Calculated properties

Calculations on Co2AlSi2 (space group P-3m1) with PBEsol+DMFT yield an electronic specific heat coefficient Cel/T of 3.870 mJ/(mol K²).